crystal, space group, case, functional, "mean lattice thermal conductivity at 300 K by the Boltzmann equation in a learned potential, with one element's mass changed [W/(m K)]", "lattice thermal conductivity in its best direction at 300 K by the Boltzmann equation in a learned potential, with one element's mass changed [W/(m K)]", "lattice thermal conductivity in its worst direction at 300 K by the Boltzmann equation in a learned potential, with one element's mass changed [W/(m K)]", "ratio of the best direction's lattice thermal conductivity to the worst's at 300 K by the Boltzmann equation in a learned potential, with one element's mass changed", "mean lattice thermal conductivity with one isotope of each element at 300 K by the Boltzmann equation in a learned potential, with one element's mass changed [W/(m K)]", "mean width of the phonons, as a share of their frequency, at 300 K by the Boltzmann equation in a learned potential, with one element's mass changed [%]"
Mg₄NaSe₆Y, P-3m1, "temperature: 300, mass of: Na, mass: 39.1", "Boltzmann equation in PET-MAD, on a structure that the potential relaxed and DFT didn't, with Na's mass set to 39.1", 5.80, 7.48, 2.45, 3.05, 6.10, 1.20